{"compound": "ilmenite-type CuVO3", "space_group": "R-3", "method": "r²SCAN+U", "cell volume (hexagonal axes) [Å³]": 302.7, "number of atoms in the cell": 30}
{"compound": "ZnMgSi", "space_group": "F-43m", "method": "r2SCAN", "cell volume [Å³]": 222.7, "number of formula units Z": 4}
{"compound": "Pd2Ir3PaTh2", "space_group": "Cmcm", "method": "PBE", "cell volume (32 atoms) [Å³]": 665.0}
{"compound": "InZr4Li", "space_group": "Cmmm", "method": "HSE12s+SOC", "cell volume (Z = 2) [Å³]": 268.5}